First-principles data

Compound, Space group, Case, Theory, Result
SrCaLaSbO6, #7, electrons in the conduction band, HSE06 with spin–orbit coupling, Seebeck coefficient S at T = 900 K and doping concentration 1e+18 cm⁻³ -558 uV/K; Seebeck coefficient S at T = 900 K and doping concentration 1e+19 cm⁻³ -362 uV/K; Seebeck coefficient S at T = 900 K and doping concentration 1e+20 cm⁻³ -180 uV/K; Seebeck coefficient S at T = 900 K and doping concentration 1e+21 cm⁻³ -78 uV/K
CaHgO2, #166, -, r2SCAN, calculated electronic band gap 2.82 eV
RbSbSe2, #2, -, r2SCAN+rVV10, band-gap shift per unit pressure -75.8 meV/GPa; calculated volume deformation potential of the band gap aV 1.43 eV; calculated derivative of the smallest direct gap with respect to ln V 1.81 eV; B 18.8 GPa
ZnWN2, #194, H interstitial (H_i), r2SCAN with HSE06 band edges, ε(+1/0) − Ev 0.95 eV; donor ionization energy (+1/0) 0.01 eV